First-principles data

According to r2SCAN+U, CaNiMoO4(O2) (P-1) has a cell volume V (Z = 8) of 845.3 Å³. According to AM05, Li$_6$Rb$_5$B$_{11}$O$_{22}$ (C2, monoclinic) has a cell volume V of 1118 Å³ and a number of atoms in the cell of 88. According to r²SCAN, O3-type FeNaO$_2$ (remark: not the ground state) has a cell volume V (hexagonal axes) of 126.2 Å³ and a number of formula units Z of 3. At the HSE06 level, palmierite-type Nb$_2$Ba$_3$O$_8$ shows a cell volume V (hexagonal axes, 39 atoms) of 682.5 Å³ and a volume per atom of 17.50 Å³. According to r2SCAN+rVV10, HfTa2O7 (P21/c) has a cell volume V of 938.4 Å³ and a number of atoms in the cell of 80. At the GFN1-xTB (tight binding) level, Ga6As5Sb (P3m1) shows a cell volume V of 298.9 Å³, a number of atoms in the cell of 12 and a volume per atom of 24.91 Å³. According to r²SCAN, La$_4$Sb$_3$ (I-43d, cubic) has a cell volume V (28 atoms) of 919.2 Å³. At the PBE+D3(BJ) level, MgSiN2 (P3m1) shows a cell volume V (4 atoms) of 43.82 Å³. At the r²SCAN level, Ni$_2$VP$_2$ (R-3m, rhombohedral) shows a cell volume V (hexagonal axes, 15 atoms) of 182.7 Å³ and a volume per atom of 12.18 Å³. According to GGA-PBEsol, GaSb has a cell volume V (8 atoms) of 227.9 Å³. According to GGA-PBE, VZrTi$_2$O$_8$ (C222, orthorhombic) has a cell volume V of 293.2 Å³ and a number of formula units Z of 2. According to r²SCAN, Pd$_2$SrSi (Cmcm, orthorhombic) has a cell volume V of 331.4 Å³, a number of formula units Z of 4 and a volume per atom of 20.71 Å³.